Calculated properties

Al1 Cu1 Hg2 Te4 (space group Pmn2<sub>1</sub>, orthorhombic), Al vacancy, in the growth that favours it most by r²SCAN+rVV10 with HSE06 band edges (remark: further charges may be stable) -> formation energy at the VBM for charge state +1 1.58 eV, formation energy at the VBM for charge state -1 1.86 eV, formation energy at the VBM for charge state -2 2.09 eV, formation energy at the VBM for charge state -3 2.55 eV
Ge1 O5 Pb3 (space group P2<sub>1</sub>, monoclinic), interstitial H, in the growth that favours it most by r²SCAN with HSE06 band edges -> formation energy at the VBM for charge state +1 -1.17 eV, formation energy at the VBM for charge state 0 2.04 eV, formation energy at the VBM for charge state -1 4.08 eV
Ag2 Hg1 Se4 Sn1 (space group Pmn2<sub>1</sub>, orthorhombic), Hg on the Ag site, in the growth that favours it most by r²SCAN+rVV10 with HSE06 band edges -> formation energy at the VBM for charge state +1 -0.24 eV, formation energy at the VBM for charge state 0 0.18 eV
La2 O5 S2 Ti2 (space group I4/mmm, tetragonal), O vacancy, site 8g at 0 0.5 0.09, in the growth that favours it most by r²SCAN with HSE06 band edges (remark: further charges may be stable; By its imaginary polar vibration the perfect crystal would distort at 0 K, and these numbers are for the undistorted form) -> formation energy at the VBM for charge state +2 -1.98 eV, formation energy at the VBM for charge state +1 -0.15 eV
chalcopyrite CuInS<sub>2</sub> (space group I-42d, tetragonal), In vacancy, in the growth that favours it most by r²SCAN with HSE06 band edges -> formation energy at the VBM for charge state -3 4.51 eV
MgHg3S4 (space group P-43m), Hg on S's site, in the growth that favours it most by r²SCAN+rVV10 with HSE06 band edges -> formation energy at the VBM for charge state +2 -0.79 eV, formation energy at the VBM for charge state +1 0.56 eV, formation energy at the VBM for charge state 0 1.92 eV
As1 Ba1 Se3 (space group P2<sub>1</sub>/c, monoclinic), Se-site O, site 4e at 0.13 0.19 0.95, in the growth that favours it most by r²SCAN+rVV10 with HSE06 band edges (remark: further charges may be stable) -> formation energy at the VBM for charge state +1 0.53 eV, formation energy at the VBM for charge state 0 0.56 eV
Hf1 Li2 O3 (space group C2/c, monoclinic), O-site Cl, site 8f at 0.23 0.42 0.51, in the growth that favours it most by r²SCAN with HSE06 band edges -> formation energy at the VBM for charge state +1 -2.72 eV, formation energy at the VBM for charge state 0 2.80 eV, formation energy at the VBM for charge state -1 8.77 eV, formation energy at the VBM for charge state -2 14.85 eV
orthorhombic antiperovskite Ca<sub>3</sub>SiO (space group Pnma, orthorhombic), Si-site N, in the growth that favours it most by r²SCAN with HSE06 band edges -> formation energy at the VBM for charge state +1 2.09 eV, formation energy at the VBM for charge state 0 2.52 eV, formation energy at the VBM for charge state -1 3.39 eV
anti-CdCl2-type Cs<sub>2</sub>O (space group R-3m, rhombohedral), interstitial Cu, in the growth that favours it most by r²SCAN+rVV10 with HSE06 band edges -> formation energy at the VBM for charge state +1 0.02 eV, formation energy at the VBM for charge state 0 2.23 eV, formation energy at the VBM for charge state -1 4.53 eV
CuAlBr4 (space group P-42c), Al vacancy, in equilibrium with the phases into which the crystal would decompose by r²SCAN+rVV10 with HSE06 band edges -> formation energy at the VBM for charge state -3 10.03 eV
F1 Mg1 Sb1 Sr1 (space group P4/nmm, tetragonal), Mg-site Co, in the growth that favours it most by r²SCAN with HSE06 band edges (remark: further charges may be stable) -> formation energy at the VBM for charge state +3 1.59 eV, formation energy at the VBM for charge state +2 1.03 eV, formation energy at the VBM for charge state 0 0.69 eV, formation energy at the VBM for charge state -1 1.64 eV, formation energy at the VBM for charge state -2 3.91 eV
Ba4 O10 Pt1 Ti2 (space group Cmce, orthorhombic), Ti vacancy, in the growth that favours it most by r²SCAN with HSE06 band edges -> formation energy at the VBM for charge state +1 2.99 eV, formation energy at the VBM for charge state -1 4.67 eV, formation energy at the VBM for charge state -3 7.47 eV
I1 Mo1 O6 Rb1 (space group Pna2<sub>1</sub>, orthorhombic), O-site C, site 4a at 0.06 0.52 0.97, in equilibrium with the phases into which the crystal would decompose by r²SCAN with HSE06 band edges (remark: further charges may be stable) -> formation energy at the VBM for charge state +3 2.19 eV, formation energy at the VBM for charge state +2 4.37 eV, formation energy at the VBM for charge state +1 7.27 eV, formation energy at the VBM for charge state 0 10.07 eV
LiZn(CO<sub>3</sub>)(OH) (space group Pmn2<sub>1</sub>, orthorhombic), Zn on the Li site, in the growth that favours it most by r²SCAN with HSE06 band edges -> formation energy at the VBM for charge state +1 -2.16 eV, formation energy at the VBM for charge state 0 2.94 eV, formation energy at the VBM for charge state -1 7.32 eV
RbOH·H<sub>2</sub>O (space group Cmc2<sub>1</sub>, orthorhombic), Rb vacancy, in the growth that favours it most by r²SCAN with HSE06 band edges (remark: further charges may be stable) -> formation energy at the VBM for charge state 0 1.51 eV, formation energy at the VBM for charge state -1 3.83 eV
Ag6 O8 Se1 Si1 (space group I4<sub>1</sub>/amd, tetragonal), O-site C, site 16h at 0 0.06 0.82, in equilibrium with the phases into which the crystal would decompose by r²SCAN with HSE06 band edges -> formation energy at the VBM for charge state +2 9.48 eV, formation energy at the VBM for charge state 0 9.10 eV, formation energy at the VBM for charge state -1 10.19 eV
Ruddlesden-Popper SrLa<sub>2</sub>Al<sub>2</sub>O<sub>7</sub>, Al on the La site, in the growth that favours it most by r²SCAN with HSE06 band edges -> formation energy at the VBM for charge state +1 1.78 eV, formation energy at the VBM for charge state 0 2.68 eV, formation energy at the VBM for charge state -1 7.23 eV, formation energy at the VBM for charge state -2 12.22 eV
tetragonal ErPO<sub>4</sub>, Er-site Ho, in the growth that favours it most by r²SCAN with HSE06 band edges -> formation energy at the VBM for charge state 0 0.02 eV, formation energy at the VBM for charge state -1 7.76 eV, formation energy at the VBM for charge state -2 14.94 eV
wakefieldite (YVO<sub>4</sub>), vanadium vacancy, in the growth that favours it most by r²SCAN with HSE06 band edges (remark: further charges may be stable) -> formation energy at the VBM for charge state -3 16.75 eV, formation energy at the VBM for charge state -4 20.95 eV, formation energy at the VBM for charge state -5 24.84 eV
As2 Se3 (space group C2/m, monoclinic), As-site Dy, site 4i at 0.3 0 0.86, in the growth that favours it most by r²SCAN+rVV10 with HSE06 band edges -> formation energy at the VBM for charge state +2 0.93 eV, formation energy at the VBM for charge state 0 0.51 eV, formation energy at the VBM for charge state -2 2.89 eV
β-AgAlO<sub>2</sub>, Ag-site Tb, in equilibrium with the phases into which the crystal would decompose by r²SCAN with HSE06 band edges (remark: further charges may be stable) -> formation energy at the VBM for charge state +2 -0.70 eV
Ag2 Ca1 O4 (space group I4<sub>1</sub>/a, tetragonal), Ca on the Ag site, in equilibrium with the phases into which the crystal would decompose by r²SCAN with HSE06 band edges (remark: further charges may be stable) -> formation energy at the VBM for charge state -1 3.90 eV
Mg1 S3 Zn2 (space group Imm2, orthorhombic), Zn-site Li, in the growth that favours it most by r²SCAN with HSE06 band edges -> formation energy at the VBM for charge state +1 1.18 eV, formation energy at the VBM for charge state 0 1.27 eV, formation energy at the VBM for charge state -1 1.85 eV